{"formula": "Fe2Co3", "sg": "I4/mmm", "xc": "DFT-PBEsol", "intrinsic resistivity at 300 K [μΩ·cm]": 2.5}
{"formula": "CdAlSbTe", "sg": "Cm", "xc": "DFT-PBEsol", "remark": "doubtful", "low-frequency dielectric constant": 12.8}
{"formula": "alpha-alumina", "sg": "R-3c", "case": "vacancy on the oxygen sublattice (V_O)", "xc": "DFT-r2SCAN", "E(+/2+) - E_VBM [eV]": 2.60, "E(0/+) - E_VBM [eV]": 3.31, "E(2-/0) - E_VBM [eV]": 7.15}
{"formula": "SrAgBiF6", "sg": "P42nm", "xc": "DFT-r2SCAN", "electron effective mass [mₑ]": 2.40}
{"formula": "C26H40P2", "sg": "P-1", "xc": "r2SCAN+rVV10", "elastic constant C44 [GPa]": 5.9, "elastic constant C55 [GPa]": 5.6, "elastic constant C66 [GPa]": 5.9, "elastic constant C14 [GPa]": -2.1, "elastic constant C15 [GPa]": 1.9, "elastic constant C16 [GPa]": -1.1}
{"formula": "amorphous Si63Sc30Ti7 oxynitride with 38% N", "xc": "DFT-HSE06", "remark": "a learned potential made the glass", "theoretical band gap including tail states [eV]": 3.398}
{"formula": "Ba2ErSbO6", "sg": "Fm-3m", "case": "at a temperature of 300 K", "xc": "DFT-r2SCAN", "cubic force at classical thermal amplitudes (% of harmonic)": 14, "Γ_4ph as a percentage of Γ_total for heat-carrying phonons": 19, "percent of lattice heat conduction due to interband phonon tunneling": 5}
{"formula": "MnPt6Ge", "sg": "P4/mmm", "xc": "DFT-r2SCAN", "remark": "metallic, and in good metals electrons carry most of the heat", "B/G": 3.10, "v_l [km/s]": 4.26, "sound velocity v_T (shear mode) [km/s]": 2.02, "mean sound speed [km/s]": 2.27, "Debye temperature (Θ_D) [K]": 274, "minimum lattice thermal conductivity [W/(m K)]": 0.76}
{"formula": "Mg8InGa2", "sg": "C2/m", "xc": "DFT-r2SCAN", "mean Bader effective charge Q_B of Mg [e]": 1.32, "mean Bader effective charge Q_B of In [e]": -3.39, "mean Bader effective charge Q_B of Ga [e]": -3.58}
{"formula": "lanthanum tristannide (LaSn3)", "sg": "P63/mmc", "xc": "DFT-r2SCAN", "main component V_zz of the EFG tensor at La [×10²¹ V/m²]": 6.23, "EFG asymmetry (La)": 0.00, "magnitude of e²qQ/h at the La site [MHz]": 31.0, "highest nuclear quadrupole resonance frequency of lanthanum [MHz]": 6.65, "main component V_zz of the EFG tensor at Sn [×10²¹ V/m²]": -10.7, "EFG asymmetry (Sn)": 0.29}
{"formula": "KMnPuTe3", "sg": "P21/m", "xc": "DFT-HSE06", "theoretical bandgap [eV]": 1.84}
{"formula": "CaHfIrAl", "sg": "F-43m", "xc": "B3PW91", "theoretical bandgap [eV]": 2.06}
{"formula": "FeIn3Ti2O10", "sg": "P21", "xc": "r2SCAN+U", "elastic constant C44 [GPa]": 89.9, "elastic constant C55 [GPa]": 88.2, "elastic constant C66 [GPa]": 88.7, "elastic constant C15 [GPa]": -2.4, "elastic constant C25 [GPa]": -2.5, "elastic constant C35 [GPa]": -2.0}
{"formula": "WSi2P4", "sg": "P21/m", "xc": "DFT-r2SCAN", "lowest E_f (antisite pair) [eV]": 4.19}
{"formula": "Cu3MoSe4", "sg": "P-43m", "xc": "PBEsol+Gutzwiller", "Gutzwiller mass enhancement m*/m": 1.04, "Sommerfeld constant per mole of formula units from the Gutzwiller method [mJ/(mol K²)]": 20.2, "Gutzwiller rms local moment √⟨m_z²⟩ at the most magnetic site [Bohr magnetons]": 1.74}
{"formula": "iron(III) tantalate (FeTaO4)", "sg": "Pnc2", "xc": "r2SCAN+U", "effective hole mass along the crystallographic c axis [mₑ]": 1.1, "effective hole mass parallel to a [mₑ]": 2.7, "hole mass along the b-axis [mₑ]": 3.3}
{"formula": "Hf3GeB", "sg": "Cmcm", "xc": "DFT-r2SCAN", "mean Bader effective charge Q_B of Hf [e]": 1.36, "mean Bader effective charge Q_B of Ge [e]": -1.85, "mean Bader effective charge Q_B of B [e]": -2.24}
{"formula": "SrMg2Se3", "sg": "Immm", "case": "lattice parameters set to CaMg2Se3 values", "xc": "SG4", "minimum optical phonon frequency ω_min at the Γ point (imaginary modes negative) [cm⁻¹]": 65.62, "mean electronic dielectric constant ε_∞": 6.644, "directionally averaged long-wavelength refractive index": 2.578}
{"formula": "Sr3Te4O11", "sg": "P-1", "xc": "DFT-r2SCAN", "ω_LO,max [cm⁻¹]": 794}
{"formula": "Th4Sb3Te", "sg": "Cmmm", "xc": "DFT-r2SCAN", "volumetric mass density [g/cm^3]": 9.16, "E_hull (compound itself excluded from the hull) [meV atom⁻¹]": 12, "cohesive energy [eV per atom]": 5.33, "density of states at the Fermi level [per eV per atom]": 0.79}
{"formula": "n = 2 Ruddlesden–Popper Sr3Ti2O7", "xc": "DFT-HSE06", "total magnetic moment per atom [μ_B/atom]": 0.00}
{"formula": "magnesium iodate (Mg(IO3)2)", "sg": "P21", "xc": "DFT-r2SCAN", "E_nonpolar − E_polar [meV atom⁻¹]": 261}
{"formula": "TaFeCo4", "sg": "P4/mmm", "xc": "DFT-r2SCAN", "shear modulus [GPa]": 98.7, "Young's modulus [GPa]": 254}
{"formula": "Co3Rh", "sg": "Pmmn", "xc": "DFT-r2SCAN", "total magnetic moment per atom [μ_B/atom]": 1.61}